DFT results

La$_2$Zn$_2$GeSn [Amm2]
functional: PBEsol
unit-cell volume: 286.6 Å³
number of formula units Z: 2

TlBiSe$_3$ [R3m]
functional: vdW-DF2
cell volume V (hexagonal axes, Z = 3): 488.4 Å³

CuAg$_3$Li$_3$F$_8$ [C2/m]
functional: r2SCAN
unit cell volume: 354.9 Å³
number of formula units Z: 2

PdMn$_5$ [Amm2]
functional: SevenNet-0 (machine-learned potential)
unit cell volume (12 atoms): 143.2 Å³
volume per atom: 11.94 Å³